thulium actinium scandium sulfide (TmAc2ScS6) (space group P21/c) by r2SCAN => average volume per atom 24.9 Å³/atom
sodium bismuth sulfide (NaBiS2) (space group R3m), R3m order with 40% unlike pairs by PBEsol => average volume per atom 23.9 Å³/atom